DFT (r2SCAN) gives PdIn₈Sn₂ (#12) a Bader volume averaged over Pd sites of 22.0 Å3, a Bader volume averaged over In sites of 25.6 Å3 and a Bader volume averaged over Sn sites of 29.4 Å3.
DFT (r2SCAN) gives Zr4CuGe (I422) a Bader volume averaged over Zr sites of 19.1 Å3, a Bader volume averaged over Cu sites of 18.8 Å3 and a Bader volume averaged over Ge sites of 22.8 Å3.
DFT (r2SCAN) gives CdPdTeO₆ (#163) a Bader volume averaged over Cd sites of 14.5 Å3, a Bader volume averaged over Pd sites of 10.9 Å3, a Bader volume averaged over Te sites of 8.7 Å3 and a Bader volume averaged over O sites of 12.9 Å3.
DFT (r2SCAN) predicts that Be₄B₆O₁₂Se (#217) has a Bader volume averaged over Be sites of 1.6 Å3, a Bader volume averaged over B sites of 1.1 Å3, a Bader volume averaged over O sites of 11.8 Å3 and a Bader volume averaged over Se sites of 32.4 Å3.
r2SCAN+U predicts that ZrVO₄ (#12) has a Bader volume averaged over Zr sites of 10.6 Å3, a Bader volume averaged over V sites of 7.3 Å3 and a Bader volume averaged over O sites of 14.9 Å3.
DFT (r2SCAN) predicts that FrPbSn (P4/nmm) has a Bader volume averaged over Fr sites of 49.5 Å3, a Bader volume averaged over Pb sites of 34.6 Å3 and a Bader volume averaged over Sn sites of 45.0 Å3.
DFT (r2SCAN) gives HfAuZn (P-62m) a Bader volume averaged over Hf sites of 14.1 Å3, a Bader volume averaged over Au sites of 24.5 Å3 and a Bader volume averaged over Zn sites of 14.6 Å3.
DFT (r2SCAN) predicts that RaTiSi3O9 (P-6c2) has a Bader volume averaged over Ra sites of 29.5 Å3, a Bader volume averaged over Ti sites of 6.7 Å3, a Bader volume averaged over Si sites of 2.8 Å3 and a Bader volume averaged over O sites of 16.0 Å3.
DFT (r2SCAN) gives FeRh₅Ir₆ (#71) a Bader volume averaged over Fe sites of 9.3 Å3, a Bader volume averaged over Rh sites of 13.1 Å3 and a Bader volume averaged over Ir sites of 15.2 Å3.
DFT (r2SCAN) gives Y₃AlSi₃ (#63) a Bader volume averaged over Y sites of 16.5 Å3, a Bader volume averaged over Al sites of 16.2 Å3 and a Bader volume averaged over Si sites of 26.6 Å3.
DFT (r2SCAN) gives Ba₂Ag₂ZnO₂Se₂ (#64) a Bader volume averaged over Ag sites of 19.9 Å3, a Bader volume averaged over Ba sites of 24.2 Å3, a Bader volume averaged over Zn sites of 11.9 Å3, a Bader volume averaged over O sites of 14.2 Å3 and a Bader volume averaged over Se sites of 28.4 Å3.
DFT (r2SCAN) predicts that Zr₆GeAs₃P₂ (#12) has a Bader volume averaged over Zr sites of 14.2 Å3, a Bader volume averaged over Ge sites of 25.3 Å3, a Bader volume averaged over As sites of 26.3 Å3 and a Bader volume averaged over P sites of 23.7 Å3.
DFT (r2SCAN) gives MgAu3Al (Pmmm) a Bader volume averaged over Mg sites of 6.5 Å3, a Bader volume averaged over Au sites of 26.1 Å3 and a Bader volume averaged over Al sites of 5.6 Å3.
DFT (r2SCAN) predicts that Au3InSn3 (R-3) has a Bader volume averaged over Au sites of 27.2 Å3, a Bader volume averaged over In sites of 19.8 Å3 and a Bader volume averaged over Sn sites of 24.5 Å3.
r2SCAN+rVV10 predicts that Tl5UTe4 (C2/m) has a Bader volume averaged over Tl sites of 31.0 Å3, a Bader volume averaged over U sites of 24.4 Å3 and a Bader volume averaged over Te sites of 41.0 Å3.
DFT (r2SCAN) predicts that Zr3MnSi2 (Pnma) has a Bader volume averaged over Zr sites of 16.2 Å3, a Bader volume averaged over Mn sites of 13.9 Å3 and a Bader volume averaged over Si sites of 22.8 Å3.